r2SCAN+rVV10 run on SnHfTl₂S₅ [Cmc2₁] finished: average QTAIM charge of Tl = 0.63 e, average QTAIM charge of Hf = 2.18 e, average QTAIM charge of Sn = 1.55 e, average QTAIM charge of S = -1.00 e
r2SCAN meta-GGA run on Sn₂AuPdLa [I4̄m2] finished: average QTAIM charge of La = 1.59 e, average QTAIM charge of Pd = -0.73 e, average QTAIM charge of Au = -0.94 e, average QTAIM charge of Sn = 0.04 e
r2SCAN+rVV10 run on ThSrCs₂Se₄ [P2/m] finished: average QTAIM charge of Cs = 0.78 e, average QTAIM charge of Sr = 1.51 e, average QTAIM charge of Th = 2.26 e, average QTAIM charge of Se = -1.33 e
r2SCAN+rVV10 run on Al₂Ag₂TeSe₃ [C2] finished: average QTAIM charge of Ag = 0.30 e, average QTAIM charge of Al = 2.18 e, average QTAIM charge of Te = -1.09 e, average QTAIM charge of Se = -1.29 e